Calculated properties

With r2SCAN+rVV10, we obtain for CsYCdI6 [P312] a V_zz(Cs) of -3.97 ×10²¹ V/m², a Cs quadrupolar asymmetry parameter η_Q of 0.00, a magnitude of C_Q(Cs) of 0.329 MHz, a max. NQR freq. (Cs) of 0.071 MHz, a V_zz(Y) of -0.187 ×10²¹ V/m² and an Y quadrupolar asymmetry parameter η_Q of 0.00. With r²SCAN, we obtain for HTc₂ [P3̄m1] a V_zz(Tc) of -2.56 ×10²¹ V/m², a Tc quadrupolar asymmetry parameter η_Q of 0.00, a magnitude of C_Q(Tc) of 8.00 MHz, a max. NQR freq. (Tc) of 1.33 MHz, a V_zz(H) of -0.06 ×10²¹ V/m² and a H quadrupolar asymmetry parameter η_Q of 0.00. Calculations on La₃Si₂ [Immm] with r²SCAN yield a V_zz(Si) of -2.77 ×10²¹ V/m² and a Si quadrupolar asymmetry parameter η_Q of 0.36. Calculations on La₇Ni₃ [P6₃mc] with r²SCAN yield a V_zz(Ni) of 5.53 ×10²¹ V/m², a Ni quadrupolar asymmetry parameter η_Q of 0.98, a magnitude of C_Q(Ni) of 21.7 MHz and a max. NQR freq. (Ni) of 12.4 MHz. Calculations on RbCaIBr2 [P4mm] with r2SCAN+rVV10 yield a V_zz(Rb) of 0.86 ×10²¹ V/m², a Rb quadrupolar asymmetry parameter η_Q of 0.00, a magnitude of C_Q(Rb) of 2.76 MHz, a max. NQR freq. (Rb) of 1.38 MHz, a V_zz(Ca) of 1.56 ×10²¹ V/m² and a Ca quadrupolar asymmetry parameter η_Q of 0.00. Calculations on AgBaS₄Sn₂ [Cmcm] with r2SCAN+rVV10 yield a V_zz(Ag) of -5.76 ×10²¹ V/m², an Ag quadrupolar asymmetry parameter η_Q of 0.60, a V_zz(Ba) of -5.25 ×10²¹ V/m², a Ba quadrupolar asymmetry parameter η_Q of 0.78, a magnitude of C_Q(Ba) of 30.0 MHz and a max. NQR freq. (Ba) of 16.4 MHz. With r²SCAN, we obtain for Al₃Hf₃IrPd₂ [P6̄2m] a V_zz(Hf) of -5.19 ×10²¹ V/m², a magnitude of C_Q(Hf) of 423 MHz, a max. NQR freq. (Hf) of 90.4 MHz, a V_zz(Pd) of 12.2 ×10²¹ V/m² and a Pd quadrupolar asymmetry parameter η_Q of 0.00. With r²SCAN, we obtain for HgAsO3 [P-31m] a V_zz(As) of 1.78 ×10²¹ V/m², an As quadrupolar asymmetry parameter η_Q of 0.00, a magnitude of C_Q(As) of 13.4 MHz, a max. NQR freq. (As) of 6.68 MHz, a V_zz(O) of -12.5 ×10²¹ V/m² and an O quadrupolar asymmetry parameter η_Q of 0.58. With r²SCAN, we obtain for GaIrLa [P6̄2m] a V_zz(La) of 9.85 ×10²¹ V/m², a La quadrupolar asymmetry parameter η_Q of 0.77, a magnitude of C_Q(La) of 49.1 MHz, a max. NQR freq. (La) of 9.85 MHz, a V_zz(Ga) of -5.71 ×10²¹ V/m² and a Ga quadrupolar asymmetry parameter η_Q of 0.86. With r2SCAN+rVV10, we obtain for Br₆SeSr₄ [P4₂/nmc] a V_zz(Sr) of -5.77 ×10²¹ V/m², a Sr quadrupolar asymmetry parameter η_Q of 0.03, a magnitude of C_Q(Sr) of 42.6 MHz, a max. NQR freq. (Sr) of 7.09 MHz, a V_zz(Se) of 1.89 ×10²¹ V/m² and a Se quadrupolar asymmetry parameter η_Q of 0.00. With r2SCAN+U+rVV10, we obtain for CsZnCrCl6 [P312] a V_zz(Cl) of -10.4 ×10²¹ V/m², a Cl quadrupolar asymmetry parameter η_Q of 0.84, a magnitude of C_Q(Cl) of 20.5 MHz and a max. NQR freq. (Cl) of 11.4 MHz. Calculations on thallium cadmium fluoride (TlCdF₃) [R3c] with r²SCAN yield a V_zz(Tl) of 3.73 ×10²¹ V/m², a Tl quadrupolar asymmetry parameter η_Q of 0.00, a V_zz(Cd) of 1.13 ×10²¹ V/m², a Cd quadrupolar asymmetry parameter η_Q of 0.00, a V_zz(F) of 7.24 ×10²¹ V/m² and a F quadrupolar asymmetry parameter η_Q of 0.05.